crystal	theory	log10 p (cm^-3)	E$_A$ − E$_V$ [eV]	dopant supersaturation [eV]
crystal of ZnTe grown at anion share 1 and a temperature of 520 °C, with copper doping of 10^16.9 per cm³	VASP (PBEsol)	18.12	0.0622	-0.820